Crystal & Symmetry & Theory & Result \\
\hline
Ti$_{2}$Cl$_{3}$I$_{2}$Br & Pm & PBE+D3(BJ) & unit cell volume 227.8 Å³; number of atoms in the cell 8; volume per atom 28.48 Å³ \\
ScZr2W6 & P-3m1 & DFT (PBE) & unit cell volume 335.7 Å³; number of atoms in the cell 18 \\
Mg$_{6}$VO$_{7}$ & R$\bar{3}$ & r2SCAN+U & cell volume V (hexagonal axes) 396.5 Å³; number of atoms in the cell 42 \\
ScTaN$_{2}$ & P6$_{3}$/mmc & r2SCAN meta-GGA & unit cell volume 85.76 Å³; number of formula units Z 2 \\
GdAu$_{2}$Ge$_{2}$ & I4/mmm & DFT (PBEsol) & unit cell volume 195.4 Å³; number of atoms in the cell 10 \\
HfWFe$_{4}$ & F$\bar{4}$3m & r2SCAN meta-GGA & conventional cell volume (Z = 4) 327.6 Å³ \\
Mn$_{3}$InAl$_{5}$ & Cmcm & r2SCAN meta-GGA & unit cell volume 1130 Å³; number of atoms in the cell 72 \\
Cd3Zn4Te7 & R3m & r2SCAN+rVV10 & unit cell volume (hexagonal axes, 42 atoms) 1294 Å³ \\
PbS$_{2}$ & P4$_{2}$/nmc & DFT-LDA & unit-cell volume 145.6 Å³; number of formula units Z 2 \\
Tl2PtCl6 & Fm-3m, no. 225 & DFT (PBE) & conventional cell volume 1024 Å³; number of atoms in the cell 36 \\
layered perovskite K$_{2}$ZnF$_{4}$ & - & DFT (PBEsol) & cell volume V (Z = 2) 214.4 Å³ \\
CdHg$_{2}$Zn$_{3}$O$_{6}$ & Cm & TPSS & unit cell volume 348.8 Å³; number of formula units Z 2; volume per atom 14.53 Å³ \\
CdGa2S4 & P-42m & N12 & unit cell volume 155.6 Å³; number of formula units Z 1; volume per atom 22.23 Å³ \\
Al$_{5}$AsSbP$_{3}$ & Pm & PET-OMAD-S (machine-learned potential) & unit cell volume 448.8 Å³; number of formula units Z 2 \\
BaAgAl$_{2}$ & R$\bar{3}$m & HISS & volume of the conventional unit cell (hexagonal axes, Z = 3) 328.1 Å³; volume per atom 27.35 Å³ \\
TiW$_{3}$CN$_{3}$ & P$\bar{6}$m2 & BEEF-vdW & unit cell volume (Z = 1) 81.84 Å³ \\
MgScNS & P4/mmm & DFT-LDA & volume of the conventional unit cell 55.53 Å³; number of atoms in the cell 4; volume per atom 13.88 Å³ \\
Li$_{3}$GaP$_{2}$O$_{8}$ & C2/m & MACE-MPA-0 (machine-learned potential) & cell volume V 277.1 Å³; number of formula units Z 2; volume per atom 9.898 Å³ \\
Sc$_{2}$Pt & Pnma & r2SCAN meta-GGA & unit-cell volume 244.2 Å³; number of atoms in the cell 12; volume per atom 20.35 Å³ \\
AsNbO$_{4}$ & Pnna & SevenNet-0 (machine-learned potential) & cell volume (24 atoms) 342.9 Å³ \\
Li3Ti4Ni4In3Sn & R3m & r2SCAN+rVV10 & volume of the unit cell (hexagonal axes) 663.8 Å³; number of atoms in the cell 45 \\
Pb$_{5}$Ti$_{6}$O$_{15}$(SeO$_{3}$)$_{2}$ & R$\bar{3}$m & r2SCAN meta-GGA & unit cell volume (hexagonal axes, 102 atoms) 1327 Å³; volume per atom 13.01 Å³ \\
PbSnNF & Pmm2 & rev-vdW-DF2 & conventional cell volume 75.77 Å³; number of formula units Z 1 \\
KBaBiWO$_{6}$ & P2$_{1}$/m & r2SCAN meta-GGA & volume of the conventional unit cell (20 atoms) 316.2 Å³ \\
Fe$_{7}$Co$_{4}$Ni$_{3}$ & P4mm & MACE-MPA-0 (machine-learned potential) & volume of the unit cell 163.9 Å³; number of atoms in the cell 14; volume per atom 11.71 Å³ \\
TlPbI$_{3}$ & Pm$\bar{3}$m & PET-MAD-S 1.6 (machine-learned potential) & unit cell volume (5 atoms) 245.5 Å³ \\
Hf$_{2}$TaTe$_{6}$ & C2/m & r2SCAN+D3(BJ) & unit cell volume 540.7 Å³; number of atoms in the cell 18 \\
GaAlNP & P3m1 & DFT (PBE) & unit cell volume (Z = 3) 188.9 Å³ \\
PtIn$_{2}$Se$_{5}$ & I$\bar{4}$m2 & r2SCAN+rVV10 & unit cell volume (128 atoms) 3267 Å³ \\
V$_{3}$Mo & P4/mmm & HSE06 hybrid DFT & unit cell volume 54.30 Å³; number of atoms in the cell 4 \\
Hf$_{3}$In & Pm$\bar{3}$m & r2SCAN meta-GGA & volume of the conventional unit cell 85.96 Å³; number of atoms in the cell 4; volume per atom 21.49 Å³ \\
Ga4As3Bi & P-43m & DFT (PBEsol) & unit cell volume 198.1 Å³; number of formula units Z 1 \\